hexagonal InBaGe (P6_3/mmc, hexagonal) by r²SCAN => worst-axis resistivity scaling figure of merit ρ0 × λ 35.9 ×10⁻¹⁶ Ω m²
rhombohedral Ga2BaSb2O7 (R32, rhombohedral), hole carriers by HSE06 with spin–orbit coupling => peak thermoelectric power factor per relaxation time at 300 K 5.5 ×10¹⁰ W/(m K² s), peak thermoelectric power factor per relaxation time at 600 K 15 ×10¹⁰ W/(m K² s), peak thermoelectric power factor per relaxation time at 900 K 21 ×10¹⁰ W/(m K² s)
orthorhombic Pt2SeS (Fmmm, orthorhombic) by PBE0 => computed bandgap 2.0 eV
(011) orthorhombic Ga2Lu surface (Imma, orthorhombic), top layer Ga, then Ga and Lu by r²SCAN => vacuum work function 4.4 eV
orthorhombic MoCoTeO6 (P2_12_12, orthorhombic) by r²SCAN+U+rVV10 => effective mass of electrons 1.70 m₀
La2B3C2 (Cmmm) by r²SCAN => distance between the nearest boron and carbon atoms 1.44 angstrom, distance between the nearest lanthanum and carbon atoms 2.71 angstrom
orthorhombic Rh5Cr2Ge (Pbam, orthorhombic) by r²SCAN => avg. Bader charge (Cr) 1.01 e, avg. Bader charge (Rh) -0.47 e, avg. Bader charge (Ge) 0.32 e
Ge3TeSe2 (P3m1), electrons by HSE06 with spin–orbit coupling => Seebeck coefficient (1e+18 cm⁻³ doping, 900 K) -169 uV/K, Seebeck coefficient (1e+19 cm⁻³ doping, 900 K) -343 uV/K, Seebeck coefficient (1e+20 cm⁻³ doping, 900 K) -205 uV/K, Seebeck coefficient (1e+21 cm⁻³ doping, 900 K) -103 uV/K